crystal & space group & case & method & median phonon mean free path for heat conduction [nm] & median speed of heat-carrying phonons [km s⁻¹] & median phonon scattering time for heat-carrying modes [ps] \\
\hline
rhombohedral Mg3 Ni5 O8 & R3̄m & temperature: 300 K & r²SCAN+U & 86 & 4.3 & 21 \\